Simulation summary

## BaPbBr3Cl (Pmc21)
r2SCAN results
magnetic moment per atom: 0.00 Bohr magnetons per atom

## KNa2Bi (Fm-3m)
PBE results
magnetic moment per atom: 0.00 Bohr magnetons per atom

## cubic K3TlF4 (potassium thallium fluoride) (Pm-3m, no. 221)
HSE06 results
magnetic moment per atom: 0.00 Bohr magnetons per atom

## monoclinic thallium gallium selenide
r2SCAN results
magnetic moment per atom: 0.00 Bohr magnetons per atom